{"compound": "WMoSe4", "space_group": "P-6m2", "system": "F on Se's site, site 2g at 0 0 0.37, in the growth that favours it most", "method": "r2SCAN+rVV10 with HSE06 band edges", "defect formation energy with E_F halfway between the VBM and CBM [eV]": 1.67}